Ba2SrBN3 in P4/mmm was studied in r2SCAN meta-GGA, where its electron effective mass in the ab plane equals 0.35 m_0 and its effective electron mass in the c direction equals 1.3 m_0.

Sr3Ac2N4 in C2/m was studied in r2SCAN meta-GGA, where its color coordinate L* equals 61, its a* value equals -8, its CIE 1976 b* coordinate equals 2 and its C* value in CIELAB color space equals 8.

Within r2SCAN meta-GGA, MgZrIn in Amm2 is found to have an absorptive part of the interband relative permittivity at 0.5 eV of 53, an absorptive part of the interband relative permittivity at 0.75 eV of 36, an absorptive part of the interband relative permittivity at 1 eV of 30, an absorptive part of the interband relative permittivity at 1.25 eV of 23, an absorptive part of the interband relative permittivity at 1.5 eV of 18 and an absorptive part of the interband relative permittivity at 2 eV of 17.

TiV5 in P-1 was studied in DFT (PBEsol), where its formation enthalpy equals 0.0 eV/atom.

Within r2SCAN+rVV10, a cubic BaO(100)/orthorhombic Sr3Sn2O7(100) stack is found to have a work of separation W_sep of 1.48 J/m², a minimum distance across the interface d_min of 2.53 Å and an interface dipole of -0.314 eV.

Within r2SCAN+rVV10, V_W^0 (site 2 of 3) in W3MoSeTe7 in P3m1 (36-site supercell) is found to have a mean radial displacement of the defect's first coordination shell (positive outward) of -0.068 Å and a maximum atomic displacement in the host lattice of 0.076 Å.

Within r2SCAN meta-GGA, ScZrFe2Si2C in Cm is found to have a plasma energy of 1.81 eV, a Fermi-surface rms average of v_F of 2.09 ×10⁵ m/s, a resistivity–mean free path product (ρλ) of 33.5 ×10⁻¹⁶ Ω m², a lowest Drude plasma frequency of 1.43 eV, a maximum plasma frequency of 2.14 eV and a ρ_0λ along the best axis of 24.6 ×10⁻¹⁶ Ω m².

Within r2SCAN+rVV10, C22H28I2N4O2PtS2 in P-1 is found to have a shortest N–H distance of 1.02 Å, a shortest H–C distance of 1.08 Å, a shortest C–O distance of 1.23 Å, a shortest N–C distance of 1.32 Å, a C–C nearest-neighbor distance of 1.38 Å and a shortest C–S distance of 1.70 Å.